formula	space group	system	method	remark	result
Fd-3m YRh2(100) on Fm-3m LiCl(100)	-	-	r²SCAN+rVV10	this method failed a lab check: work of separation	work of separation 0.66 J/m²
I3La2N	C2/m	-	r²SCAN+rVV10	-	computed least direct gap 1.86 eV; computed band gap with spin-orbit coupling 1.61 eV
Fm-3m Cu(111) on I-42d AgInTe2(001), fit 3	-	-	r²SCAN+rVV10 with HSE06 band edges	this method failed a lab check: a barrier's change between two metals on one substrate	electron barrier 0.540 eV; hole barrier 0.257 eV
Ia-3d Y3Al5O12(110) on Pnma LaLuO3(001)	-	-	r²SCAN+rVV10	-	shortest distance across 1.75 Å
Al3Ca2MgPt2	Cm	-	r²SCAN	-	states at the Fermi level per eV per atom of its element (Ca 3d) 0.38; states at the Fermi level per eV per atom of its element (Pt 5d) 0.17; states at the Fermi level per eV per atom of its element (Al 3p) 0.51
As2InK2Li	Cmce	point defect Li(In), in the growth that favours it most	r²SCAN+rVV10 with HSE06 band edges	further charges may be stable	formation energy with Fermi level in mid gap 0.35 eV
stannite Ag2CdGeSe4	-	-	r²SCAN	doubtful: the gap is so narrow that the bands may be inverted	hole mass (harmonic mean over directions) 0.139 m_e
AgMgZn	I4mm	on the lattice of MgRhZn	LDA	-	density of states within about 0.2 eV of the Fermi level 0.231 states/eV per atom; mean Fermi velocity 11.13 10⁵ m/s
OsNF3	Cmcm	-	r²SCAN+rVV10	-	nearest neighbours (Os–N) 1.77 Å; nearest neighbours (Os–F) 1.89 Å
tetragonal spinel copper chromite	-	-	r²SCAN+U	-	effective density of valence states at 300 K 4.8e+20 per cm³; distance to the next valence band of its spin 0.00 eV; distance to the valence top of the other spin 0.71 eV
Au4Pd3Sc2	C2/m	-	r²SCAN	-	permittivity at 633 nm (ε1) 4.0; permittivity at 633 nm (ε2) 18
Pm-3m TiRe(110) on C2/m Al2O3(100)	-	-	r²SCAN+rVV10	this method failed a lab check: work of separation	work of separation 1.00 J/m²